First-principles data

RhMg6 in Cmcm / DFT (r2SCAN) / Bader partial charge averaged over Rh sites: -5.65 e
Tl2SiTe4 in Pnma / r2SCAN+rVV10 / magnetization M: 0.0 Bohr magnetons per atom
Cu2Sc in I4/mmm / DFT (r2SCAN) / calculated band gap E_g: 0.0 eV
Zn2TeSe in R3m, V_Zn, lattice site 3a (0 0 0.49), growth environment most favourable for its incorporation / r2SCAN+rVV10 with HSE06 band edges / energy of defect formation with the Fermi level at the gap centre: 0.82 eV
RhIrP2S2 in P21 / DFT-PBEsol / mean high-frequency relative permittivity: 15.77 / orientationally averaged refractive index in the long-wavelength limit: 3.972
TiScLa2S6 in P21/c / DFT (r2SCAN) / site-averaged Ti spin moment (incl. induced contributions): 1 μB
K6CsO2 in P-31m / r2SCAN+rVV10 / nearest-neighbour K–O distance: 2.60 angstrom / nearest-neighbour Cs–K distance: 5.14 angstrom
chalcopyrite cadmium tin arsenide in I-42d, V_Sn^{×}, Sn-rich growth conditions / r2SCAN+rVV10 (remark: ends as As on Sn's site beside a vacancy of As) / formation energy before relaxation: 4.53 eV
BiCuSr in P63/mmc / r2SCAN+rVV10 / rms atomic displacement of strontium per Cartesian direction at 298 K: 0.105 angstrom / rms atomic displacement of copper per Cartesian direction at 298 K: 0.120 angstrom / rms atomic displacement of bismuth per Cartesian direction at 298 K: 0.097 angstrom
amorphous Si64Al25B6P5 oxide / r2SCAN+rVV10 (remark: a learned potential made the glass) / mass density (ρ): 2.308 g/cm³ / Young's modulus E: 69.101 GPa / mean cation coordination number: 3.976 / average bond length: 1.640 angstrom / energy of formation ΔE_f: -2.931 eV per atom
Zn9Au2Sc3 in Immm / DFT (r2SCAN) / hyperbolic bandwidth: 0.00 eV / average interband ε₂ between 800 and 2500 nm: 45
Y2Au–AlGaN2 (10-10) interface / DFT (r2SCAN) / interfacial energy: -0.82 J/m^2
Ni8PtFeMn2 in Cm, ε_biax = +0.8% in the (100) plane / DFT (r2SCAN) / density of states within about 0.4 eV of the Fermi energy: 0.519 states/eV per atom / spin polarization ratio near the Fermi energy: -36.41 % / largest on-site spin moment: 3.713 μB / E_strain: 1.651 meV/atom / average of the two in-plane principal stresses (tension taken as positive): 2.893 GPa
Be2RaH6 in C2/c / DFT (r2SCAN) / calculated E_g^dir (with SOC): 2.91 eV
Au3PtPdBa in P-6m2 / DFT (r2SCAN) / electronic density of states N(E_F) with SO coupling: 0.30 per eV per atom
a-(SnO2)0.52(ZnO)0.324(Ga2O3)0.11(In2O3)0.046 / r2SCAN+rVV10 (remark: a learned potential made the glass; this method failed its lab check; its conductivities tend to be low) / κ at room temperature in the Allen-Feldman model: 0.802 W m⁻¹ K⁻¹ / thermal diffusivity D at room temperature: 0.314 mm²/s
Pt7Ag5 in Pmm2 / DFT (r2SCAN) (remark: metallic, and in good metals electrons carry most of the heat) / K/μ: 3.24 / v_l: 3.98 km s⁻¹ / shear-wave speed c_s: 1.86 km s⁻¹ / average sound velocity: 2.09 km s⁻¹ / Debye temperature θ_D: 248 K / κ_L,min: 0.68 W m⁻¹ K⁻¹
Ca4SiN4 in P21/c / r2SCAN shifted to the HSE06 gap / n_∞: 2.23 / electronic contribution to the dielectric constant: 4.99 / 589 nm refractive index: 2.37 / long-wavelength birefringence: 0.068 / optical anisotropy Δn (589 nm): 0.101 / direct optical absorption onset E_onset at 1 μm⁻¹: 2.84 eV
Ba5Sb2O2 in C2/m / r2SCAN+rVV10 / calculated E_g^dir (with SOC): 1.29 eV
CuTi3O in Cmcm, (010) surface, half a plane of O termination above Ti / DFT (r2SCAN) / displacement of surface oxygen atoms away from the middle of the slab: -0.18 angstrom
In2Se (indium(I) selenide) in Pnnm, at p = 2 GPa / DFT (r2SCAN) / volume per atom: 27 Å³/atom
BiSbO3 in Pnnm, (100) surface, Bi termination above Sb, from the bulk band edges / r2SCAN+rVV10 / surface EA: 1.9 eV
Ca2Y4SO7 in R3m, on the lattice of Ca2In4SO7 / r2SCAN+D3(BJ)-ATM / lowest zone-center optical phonon frequency (negative if imaginary): 46.71 cm⁻¹ / mean high-frequency relative permittivity: 3.914 / orientationally averaged refractive index in the long-wavelength limit: 1.978 / signed birefringence (n_ε − n_ω): 0.016
MoCrO4Cl in C2/m / r2SCAN+U / energy above hull (E_hull): 13 meV/atom / calculated density: 3.57 g/cm³